DFT results

TiNb4Mo (F-43m) by DFT-PBEsol -> unit-cell volume (24 atoms) 425.4 Å³, volume per atom 17.73 Å³
SrBiMnFeO6 (R3) by DFT-HSE06 -> unit cell volume (hexagonal axes, Z = 3) 347.1 Å³
Mg3Sc4Ru (P4/mmm) by DFT-r2SCAN -> cell volume V (Z = 1) 174.4 Å³
monoclinic HfMo2O8 (C2/c) by r²SCANh -> unit cell volume (Z = 4) 565.0 Å³, volume per atom 12.84 Å³
KInBr4 (Pnna) by r²SCAN+rVV10 -> volume of the conventional unit cell 828.2 Å³, number of atoms in the cell 24
MgZnSnO4 (Imma) by DFT-PBE -> conventional cell volume (28 atoms) 331.5 Å³, volume per atom 11.84 Å³
HgIn2Se2 (R-3m) by PET-OMAD-S (machine-learned potential) (remark: doubtful: it relaxed to a cell whose proportions differ from the given one's by over 8%) -> volume of the unit cell (hexagonal axes) 452.2 Å³, number of atoms in the cell 15
ReB3 (R-3m) by r²SCAN+SOC -> cell volume (hexagonal axes, 24 atoms) 217.3 Å³
CuPt-ordered Ga2PAs by DFT-PBE -> cell volume V (hexagonal axes) 271.3 Å³, number of formula units Z 3
Ni6FeCo5 (Immm) by MEAM (force field) -> volume of the conventional unit cell 268.5 Å³, number of formula units Z 2, volume per atom 11.19 Å³
MoSiAs (P4/nmm) by DFT-PBE -> volume of the conventional unit cell (6 atoms) 93.38 Å³
YH2Cl (R-3m) by r²SCAN+rVV10 -> cell volume V (hexagonal axes, Z = 6) 344.9 Å³